At the r²SCAN+rVV10 level, R-3 NaBiO3(0001) on Fd-3m Ge(100) shows a work of separation of 2.63 J/m², a shortest distance across of 1.76 Å and an interface dipole of -0.99 eV.
At the r²SCAN+rVV10 level, I4/mmm Li2CN2(101) on C2/m MgMoO4(010) shows a work of separation of 0.373 J/m², a shortest distance across of 1.91 Å and an interface dipole of -0.557 eV.
According to r²SCAN+rVV10, the VNi3 (001) (I4/mmm)/Cu (110) (Fm-3m) interface, fit 4 has a work of separation of 3.79 J/m², a shortest distance across of 2.25 Å and a contact potential of 0.307 eV.
According to r²SCAN+rVV10, the NbB2 (0001) (P6/mmm)/As2Te3 (100) (C2/m) interface (remark: this method failed a lab check: work of separation) has a work of separation of 3.15 J/m².
At the r²SCAN+rVV10 level, the BaTiO3 (11-20) (R3m)/Sc2Te3 (001) (Fddd) interface shows a work of separation of 1.29 J/m², a shortest distance across of 1.90 Å and an interface dipole of -0.77 eV.
At the r²SCAN+rVV10 level, the La2SiO5 (10-1) (P21/c)/LaCuOSe (102) (P4/nmm) interface shows a work of separation of 1.03 J/m², a shortest distance across of 2.38 Å and an interface dipole of -0.22 eV.
According to r²SCAN+rVV10, Al (111) deposited on PtSi (011) (remark: this method failed its lab check) has a work of separation of 1.95 J/m² and a work of adhesion (at most twice the metal's surface energy) of 1.95 J/m².
According to r²SCAN+rVV10, the Nb4AlC3 (0001) (P63/mmc)/BiNbO4 (010) (Pnna) interface (remark: this method failed a lab check: work of separation) has a work of separation of 3.24 J/m².
According to r²SCAN+rVV10, the BN (110) (F-43m)/Bi2Se3 (0001) (R-3m) interface has a work of separation of 0.348 J/m², a shortest distance across of 3.12 Å and an interface dipole of 0.207 eV.
At the r²SCAN+rVV10 level, the WC (10-10) (P-6m2)/MgSc2S4 (100) (Fd-3m) interface (remark: this method failed a lab check: work of separation) shows a work of separation of 1.07 J/m².
According to r²SCAN+rVV10, the SrMg2Sb2 (10-11) (P-3m1)/Si (110) (Fd-3m) interface has a work of separation of 0.984 J/m², a shortest distance across of 2.55 Å and an interface dipole of -1.60 eV.
According to r²SCAN+rVV10, the PtGe (011) (Pnma)/Pr2O3 (01-11) (P-3m1) interface (remark: this method failed a lab check: work of separation) has a work of separation of 1.09 J/m².
According to r²SCAN+rVV10, Fm-3m NiSi2(110) on Cmcm AgCuS(010) (remark: this method failed a lab check: work of separation) has a work of separation of 1.43 J/m².
According to r²SCAN+rVV10, the Lu2WO6 (001) (P2/c)/ZrO2 (110) (Fm-3m) interface has a work of separation of 3.16 J/m², a shortest distance across of 1.87 Å and an interface dipole of 1.21 eV.
According to r²SCAN+rVV10, the Ag2MoO4 (110) (Fd-3m)/CaSc2O4 (001) (Pnma) interface has a work of separation of 1.68 J/m², a shortest distance across of 2.06 Å and an interface dipole of 0.234 eV.
According to r²SCAN+rVV10, the ScAl3 (111) (Pm-3m)/Mo2C (010) (Pbcn) interface has a work of separation of 3.91 J/m², a shortest distance across of 2.00 Å and a contact potential of -0.08 eV.
At the r²SCAN+rVV10 level, Fm-3m CaF2(110) on Cmc21 Bi2SiO5(110) shows a work of separation of 1.09 J/m², a shortest distance across of 2.24 Å and an interface dipole of -0.0373 eV.
According to r²SCAN+rVV10, the MoP (10-10) (P-6m2)/CaCd2As2 (0001) (P-3m1) interface (remark: this method failed a lab check: work of separation) has a work of separation of 0.98 J/m².
According to r²SCAN+rVV10, P-3m1 Ba3MgNb2O9(11-20) on Fm-3m K2PtCl6(110) has a work of separation of 0.547 J/m², a shortest distance across of 2.59 Å and an interface dipole of 0.178 eV.
At the r²SCAN+rVV10 level, the In (110) (I4/mmm)/TlI (111) (Cmcm) interface (remark: this method failed a lab check: work of separation) shows a work of separation of 0.40 J/m².
According to r²SCAN+rVV10, the CaF2 (111) (Fm-3m)/GaSe (0001) (P63/mmc) interface, fit 2 has a work of separation of 0.205 J/m², a shortest distance across of 3.09 Å and an interface dipole of 0.154 eV.
At the r²SCAN+rVV10 level, the AlGa3N4 (010) (Cm) [wurtzite (11-20)]/ZnS (100) (F-43m) interface shows a work of separation of 1.63 J/m², a shortest distance across of 1.92 Å and an interface dipole of 0.565 eV.
At the r²SCAN+rVV10 level, the CdSe (11-20) (P63mc)/CuInS2 (101) (I-42d) interface shows a work of separation of 0.54 J/m², a shortest distance across of 2.53 Å and an interface dipole of -0.40 eV.
According to r²SCAN+rVV10, the Ca3SiO (001) (Pnma)/MnF2 (100) (P42/mnm) interface has a work of separation of 1.39 J/m², a shortest distance across of 2.17 Å and an interface dipole of -2.40 eV.